Calculated properties

| Formula | Symmetry | Functional | Magnitude of e²qQ/h at the Mn site [MHz] | Highest ν_NQR(Mn) [MHz] | Electric field gradient Vzz at O [×10²¹ V/m²] | (Vxx − Vyy)/Vzz at the O site | Magnitude of e²qQ/h at the O site [MHz] | Highest ν_NQR(O) [MHz] |
|---|---|---|---|---|---|---|---|---|
| tetragonal magnesium manganese oxide MgMn2O4 | I4_1/a | r2SCAN+U | 17.8 | 4.87 | -3.31 | 0.54 | 2.05 | 0.585 |